Simulation summary

Crystal, Space group, Theory, Average nearest-neighbor distance around Fe (CN = 6) [Å]
Cs4CdFeF8 (cesium cadmium iron fluoride), "Cmmm, No. 65", HSE06, 2.114